DFT (LDA) gives trigonal Br6 Cd1 Pb2 [P-31m, #162] a cell volume V (9 atoms) of 269.7 Å³.
DFT (r2SCAN) predicts that tetragonal Cu1 Pt9 Ti2 [P4/mmm, #123] has a cell volume V of 178.0 Å³ and a number of formula units Z of 1.
PET-OMat (a learned potential that was trained on PBE), at its own relaxed structure and not DFT's predicts that orthorhombic CdSb (cadmium antimonide) [Pbca, #61] has a cell volume V of 483.5 Å³ and a number of formula units Z of 8.
MACE-MPA-0 (machine-learned potential) gives rhombohedral Ga1 O8 Sc3 Zn2 [R-3m, #166] a cell volume V (hexagonal axes) of 500.8 Å³ and a number of formula units Z of 3.
r2SCAN+rVV10 gives tetragonal Bi1 Ga2 Ir4 Nb4 Sb1 [I-4, #82] a cell volume V (24 atoms) of 458.0 Å³ and a volume per atom of 19.09 Å³.
DFT-PBEsol predicts that AuCd-type NbPt has a cell volume V (Z = 2) of 63.64 Å³.
vdW-DF3-opt1 gives Y2Au4In3 [P-3m1] a cell volume V (9 atoms) of 191.4 Å³ and a volume per atom of 21.26 Å³.
r2SCAN+D3(BJ) gives hexagonal Mg1 O2 Zn1 [P-6m2, #187] a cell volume V of 44.11 Å³ and a number of formula units Z of 1.
PET-OMAD-S (machine-learned potential) predicts that tetragonal Al1 In2 Mg1 Sr1 [I-4m2, #119] has a cell volume V of 256.6 Å³, a number of atoms in the cell of 10 and a volume per atom of 25.66 Å³.
PET-MAD-S 1.6 (machine-learned potential) gives hexagonal Hf1 N4 V1 Zr2 [P-6m2, #187] a cell volume V (Z = 1) of 87.97 Å³.
DFT (r2SCAN) predicts that In4N3P [Pm] has a cell volume V of 142.7 Å³, a number of formula units Z of 1 and a volume per atom of 17.84 Å³.
DFT (r2SCAN) predicts that monoclinic Ca1 O8 P2 Zr1 [C2/m, #12] has a cell volume V (24 atoms) of 316.0 Å³.
PBEsol+D3 gives anti-La2O3-type Mg3Sb2 a cell volume V (Z = 1) of 125.5 Å³ and a volume per atom of 25.09 Å³.
MACE-MPA-0 (machine-learned potential) gives Co2PtNi4 [Imm2] a cell volume V (14 atoms) of 164.7 Å³.
DFT (r2SCAN) gives trigonal Ga1 I1 Mg1 O6 [P321, #150] a cell volume V of 289.4 Å³ and a number of atoms in the cell of 27.
hybrid DFT (HSE06) gives rhombohedral Ca3 O6 Se1 [R-3, #148] a cell volume V (hexagonal axes, Z = 3) of 364.3 Å³ and a volume per atom of 12.14 Å³.